When B₄Cr₃GdO₁₂ [R32, rhombohedral] is calculated with r2SCAN+U, the CV at 50 K is 30 J/(mol K), the CV at 100 K is 100 J/(mol K), the CV at 200 K is 224 J/(mol K), the CV at 298 K is 304 J/(mol K), the CV at 600 K is 418 J/(mol K) and the CV at 1000 K is 464 J/(mol K).

When MgMn₃Te₄ [P4̄m2, tetragonal] is calculated with r2SCAN+rVV10, the CV at 50 K is 84.0 J/(mol K), the CV at 100 K is 142.4 J/(mol K), the CV at 200 K is 180.8 J/(mol K), the CV at 298 K is 190.4 J/(mol K), the CV at 600 K is 197.6 J/(mol K) and the CV at 1000 K is 198.4 J/(mol K).

When NbNi₃ [Pmmn, orthorhombic] is calculated with r2SCAN meta-GGA, the CV at 50 K is 16.4 J/(mol K), the CV at 100 K is 54.8 J/(mol K), the CV at 200 K is 84.4 J/(mol K), the CV at 298 K is 92.4 J/(mol K), the CV at 600 K is 98.0 J/(mol K) and the CV at 1000 K is 99.2 J/(mol K).

When AgO₆PtTe [C2/c, monoclinic] is calculated with r2SCAN meta-GGA, the CV at 50 K is 29.7 J/(mol K), the CV at 100 K is 69.3 J/(mol K), the CV at 200 K is 130.5 J/(mol K), the CV at 298 K is 167.4 J/(mol K), the CV at 600 K is 207.0 J/(mol K) and the CV at 1000 K is 217.8 J/(mol K).

When SSc₂Se₂ [Immm, orthorhombic] is calculated with r2SCAN meta-GGA, the CV at 50 K is 30.0 J/(mol K), the CV at 100 K is 74.0 J/(mol K), the CV at 200 K is 107.0 J/(mol K), the CV at 298 K is 116.0 J/(mol K), the CV at 600 K is 122.5 J/(mol K) and the CV at 1000 K is 124.0 J/(mol K).

We ran r2SCAN+U on F₈Mn₃Zn [C222, orthorhombic] and found that its CV at 50 K is 53 J/(mol K), its CV at 100 K is 132 J/(mol K), its CV at 200 K is 227 J/(mol K), its CV at 298 K is 262 J/(mol K), its CV at 600 K is 289 J/(mol K) and its CV at 1000 K is 295 J/(mol K).

We ran r2SCAN meta-GGA on NaNdO₈S₂ [P1̄, triclinic] and found that its CV at 50 K is 43 J/(mol K), its CV at 100 K is 101 J/(mol K), its CV at 200 K is 161 J/(mol K), its CV at 298 K is 198 J/(mol K), its CV at 600 K is 258 J/(mol K) and its CV at 1000 K is 282 J/(mol K).

We ran r2SCAN meta-GGA on BaMgSi [Pnma] and found that its CV at 50 K is 23.7 J/(mol K), its CV at 100 K is 48.6 J/(mol K), its CV at 200 K is 66.0 J/(mol K), its CV at 298 K is 70.5 J/(mol K), its CV at 600 K is 73.8 J/(mol K) and its CV at 1000 K is 74.4 J/(mol K).